DFT results

We ran r2SCAN+U on MnFeSc2O6 (P21/m) and found that its spin-spiral energy gain over the lowest collinear state is 10.1 meV per magnetic atom, its magnitude of the spin-spiral wave vector q is 379 ° per nm, its spin-spiral period is 10 Å and its departure from collinearity between the closest mutually rotated neighbouring moments in the spiral is 63 degrees.